First-principles data

Compound	Symmetry	Method	Volume [Å³ per atom]
BaCu2KP2	P-3m1	r²SCAN+rVV10	22.6
sodium indate	R-3m	r2SCAN meta-GGA	12.4